Calculations on Sr2Pd3Sb2 (P21/c) with r²SCAN+rVV10 yield a Sb NQCC (absolute value) of 310 MHz and a Sb NQR frequency ν_NQR (highest line) of 91.3 MHz. With r²SCAN with HSE06 band edges, we obtain for ScB2 on InAlAs2(001) (remark: this method failed its lab check) an n-type Schottky barrier of 0.47 eV and a p-type Schottky barrier of 0.89 eV. Calculations on diffusion of interstitial palladium in Al2O3 (C2/m, monoclinic) (θ-phase, doubly positive) with HSE06 hybrid DFT yield a migration energy barrier along the [0 1 0] direction of 1.13 eV. With HSE06+D3, we obtain for SnIBr2 (C2/m, monoclinic) ((001) biaxial strain, ε = -1%) a computed minimum vertical band gap of 3.073 eV. With r²SCAN+rVV10, we obtain for YInBr6 (C2, monoclinic) (T/K = 300) a median mean free path of heat-carrying phonons of 15 nm, a median group velocity of heat-carrying phonons of 1.3 km s⁻¹ and a κ-weighted median phonon relaxation time of 10 ps. Calculations on BaPtZn2P (I4mm) with r2SCAN meta-GGA yield a CIE L* of 69, a CIE 1976 a* coordinate of 2, a colour coordinate b* of -6 and a CIELAB chroma of 6. With r²SCAN+rVV10 with HSE06 band edges, we obtain for Se vacancy in Mg2CdSe3 (Cc) (site 4a at 0.37 0.09 0.12) a ZPL for capture of a valence-band hole (initial charge state +1) of 1.76 eV, a relaxation energy E_rel (hole capture, initial charge +1) of 1.24 eV, a mean energy of the phonons coupled to hole capture by a centre of charge +1 of 12 meV, a lower limit on the Huang–Rhys factor for hole capture by a center of charge +1 of 103.1 and a classical barrier for nonradiative hole capture in charge state +1 of 0.05 eV. With r²SCAN+rVV10, we obtain for Rb4Ce3SbSe8 (R-3m, rhombohedral) a main component Vzz of the EFG tensor at Sb of -3.23 ×10²¹ V/m², an asymmetry parameter of the electric field gradient at Sb of 0.00, a Sb NQCC (absolute value) of 42.5 MHz and a Sb NQR frequency ν_NQR (highest line) of 12.7 MHz. With r²SCAN+rVV10, we obtain for Sr2PaP3 (Fddd, orthorhombic) a volume per atom of 26.4 Å³ per atom. With r2SCAN meta-GGA, we obtain for La2Ni4ZnSn3 (P-4m2) a product of resistivity and electron mean free path along the least favourable axis of 25.0 ×10⁻¹⁶ Ω m². With r2SCAN meta-GGA, we obtain for the (110) Pb3SnSe3Te surface (P4mm, tetragonal) (6.3 Å slab) a surface IP of 4.03 eV. With r2SCAN meta-GGA, we obtain for LiCoMnO4 (P4122, tetragonal) a magnetic moment of 0.43 Bohr magnetons per atom. With r2SCAN meta-GGA, we obtain for a dilute Cu impurity in Mn2Al3 (P4132, cubic) (remark: it replaces Al) a ΔH_soln (at solute saturation) of 0.15 eV and a solute misfit volume of -3.7 Å³ per solute atom. Calculations on a neutral tin monovacancy (V_{Sn}) in Pd3Sn (I4/mmm, tetragonal) (32-atom supercell, Pd-rich conditions) with HSE06 hybrid DFT (remark: doubtful: it includes the strain energy of another functional's geometry) yield a formation energy E_f of 0.83 eV. With r²SCAN+rVV10, we obtain for SnRu2Se4 (Pnma, orthorhombic) a magnetic moment of 0.00 Bohr magnetons per atom. With r2SCAN meta-GGA, we obtain for ordered FeSi0.75Ge1.25 (C2, monoclinic) a heat of formation of 0.14 eV per atom. Calculations on Mg6ZnAl2 (P-62m) with r2SCAN meta-GGA yield a plasma energy ħω_p of 6.60 eV, a Fermi-surface rms average of vF of 8.81 ×10⁵ m/s, a ρ0 × λ of 10.6 ×10⁻¹⁶ Ω m², a lowest Drude plasma frequency of 5.97 eV, a plasma frequency along the direction where it is highest of 7.72 eV and a ρλ product along the best axis of 8.30 ×10⁻¹⁶ Ω m². Calculations on AgBiP2Se6 (R-3, rhombohedral) with r²SCAN+rVV10 yield an average vibrational frequency of the silver atoms of 49 cm^-1, an average vibrational frequency of the bismuth atoms of 73 cm^-1, an average vibrational frequency of the phosphorus atoms of 365 cm^-1 and an average vibrational frequency of the selenium atoms of 132 cm^-1. Calculations on Sn2WMoSe8 (P3m1, trigonal) (+4.5% [0001]/[1-100] shear strain) with DFT-LDA yield an electronic density of states near the Fermi level (within about 0.4 eV) of 0.294 states/eV per atom. Calculations on Ti4Ge2CN (P-3m1, trigonal) with r2SCAN meta-GGA yield a G-modulus of 110 GPa, a tensile modulus of 274 GPa, a transverse contraction ratio of 0.24, a density of 5.79 g/cm^3, a B of 175 GPa and a universal anisotropy of 0.14. With r2SCAN meta-GGA, we obtain for Tl2Se5 (I4/m, tetragonal) (remark: without LO-TO splitting) a highest-frequency Γ mode without LO–TO splitting of 207 cm^-1. Calculations on Ir2CoAl3 (P4/mmm) with HISS yield a min. optical phonon freq. at Γ (imag. as negative) of 99.10 cm^-1. Calculations on MoCr8 (I4/mmm, tetragonal) with r2SCAN meta-GGA yield a Mo 4d projected DOS at the Fermi level (states/eV per Mo atom) of 0.20 and a Cr 3d projected DOS at the Fermi level (states/eV per Cr atom) of 0.11. Calculations on Rb3Bi2Br3Cl6 (P321) with r²SCAN+rVV10 shifted to the HSE06 gap yield a long-wavelength limit of the optical refractive index n∞ of 1.92, an electronic dielectric constant of 3.70, a n at 589 nm of 2.01, an optical birefringence (λ → ∞) of 0.026, a refractive-index anisotropy at 589 nm of 0.034 and an Abbe number of 14.